Na1 Se3 Y1 Zn1 in P21/m; r2SCAN+rVV10 shifted to the HSE06 gap; refractive index at 589 nm at 37° to the c axis 2.41; refractive index at 589 nm in a direction 50° from the a axis 2.54; refractive index at 589 nm for light polarized along b 2.56